First-principles data

[DFT-r2SCAN] La2Pd2Cu (C2/m, monoclinic): free-carrier plasma frequency = 2.91 eV, RMS Fermi velocity = 3.55 ×10⁵ m/s, product of electrical resistivity ρ and carrier mean free path λ = 22.1 ×10⁻¹⁶ Ω m², min. plasma freq. = 2.24 eV, max. plasma freq. = 3.21 eV, resistivity scaling figure of merit ρλ for the best axis = 18.6 ×10⁻¹⁶ Ω m²
[r2SCAN+rVV10] C9H3BrOS2 (P-1): E above hull = 332 meV atom⁻¹, E_coh = 5.36 eV atom⁻¹, ρ = 2.10 g/cc
[DFT-r2SCAN] Co3Ni4Pt2 (C2/m): ρ = 12.5 g/cc
[DFT-r2SCAN] La2Rh2Al3 (C2/m): rigidity modulus = 36.1 GPa, Young modulus = 95.6 GPa, Poisson's ratio = 0.32, ρ = 6.41 g/cc, bulk modulus of elasticity = 89.5 GPa, universal anisotropy index A^U = 1.2
[DFT-HSE06] KH2S4 (P1, triclinic): calculated bandgap = 2.6 eV
[DFT-r2SCAN] CeAl2Ge2 (P-3m1) (remark: the magnetic order is undecided): maximum on-site magnetic moment = 1.01 Bohr magnetons, magnetization = 0.00 T, magnitude of the spin polarization at the Fermi level = 0.00 %, lowest energy among non-FM spin configurations, referenced to FM = -2 meV per magnetic atom
[r2SCAN+U] BaMn2TiSi2O10 (P21/m): EFG tensor eigenvalue Vzz for Ba = -9.67 ×10²¹ V/m², asymmetry parameter of the electric field gradient at Ba = 0.38, absolute value of eQV_zz/h at the barium nucleus = 55.2 MHz, highest Ba NQR frequency = 28.3 MHz, EFG tensor eigenvalue Vzz for Ti = 4.52 ×10²¹ V/m², asymmetry parameter of the electric field gradient at Ti = 0.22
[DFT-HSE06] bixbyite indium(III) oxide (Ia-3, cubic), F-Sn pair (F_O–Sn_In): binding energy Eb (Fermi level at the host's own trapped hole's level, positive if bound) = -0.60 eV, binding energy Eb (Fermi level in the middle of the gap, positive if bound) = -0.60 eV, binding energy Eb (Fermi level at the conduction band minimum, positive if bound) = -0.60 eV, binding energy Eb (neutral pair from neutral constituents, positive if bound) = -0.60 eV
[DFT-r2SCAN] cadmium telluride (CdTe), Na-P pair (Na_Cd–P_Te) (remark: the host may rearrange around Na_Cd–P_Te(0); a lower state of Na_Cd–P_Te(0) may be missing): (0/−1) acceptor level above the valence band = 0.21 eV
[r2SCAN+rVV10] a-(HfO2)0.478(ZrO2)0.435(Y2O3)0.087 (remark: a learned potential made the glass; this method failed its lab check; its conductivities tend to be low): Allen–Feldman thermal conductivity κAF at T = 600 K = 1.06 W m⁻¹ K⁻¹
[DFT-r2SCAN] Fe2RhIr3 (Cmcm): magnetic moment = 0.0 Bohr magnetons per atom
[DFT-r2SCAN] CaFeOSe (Pnma): Ca phonon band center = 189 cm-1, Fe phonon band center = 183 cm-1, O phonon band center = 410 cm-1, Se phonon band center = 133 cm-1
[DFT-r2SCAN] Sc3CSn (Pm-3m): N(E) within ~0.4 eV of EF = 0.449 states/eV per atom, shear modulus (VRH average) = 87.63 GPa, E_Hill = 206.7 GPa, C11 = 235.2 GPa, C12 = 43.49 GPa, C44 = 82.53 GPa
[r2SCAN+U] MnSc2VO6 (P1, triclinic): magnetic moment = 0.0 Bohr magnetons per atom
[DFT-r2SCAN] NaNbS6 (Cc, monoclinic): rms displacement u_rms of Na along [100] at T = 298 K = 0.200 Å, root mean square displacement (RMSD) of Na along the crystallographic b axis at 298 K = 0.184 Å, √⟨u_c²⟩ of Na at 298 K = 0.211 Å, rms displacement u_rms of Nb along [100] at T = 298 K = 0.109 Å, root mean square displacement (RMSD) of Nb along the crystallographic b axis at 298 K = 0.115 Å, √⟨u_c²⟩ of Nb at 298 K = 0.089 Å
[DFT-r2SCAN] Ba2Zn3InAl4 (P-4m2): EFG tensor eigenvalue Vzz for Ba = 4.23 ×10²¹ V/m², asymmetry parameter of the electric field gradient at Ba = 0.44, absolute value of eQV_zz/h at the barium nucleus = 24.2 MHz, highest Ba NQR frequency = 12.5 MHz, EFG tensor eigenvalue Vzz for In = -10.2 ×10²¹ V/m², asymmetry parameter of the electric field gradient at In = 0.00